First-principles data

## CN2S3Sc6 in C2/m, No. 12
DFT-r2SCAN results
CIE L*: 56
a*: -8
b* value: -8
CIE 1976 a,b chroma: 12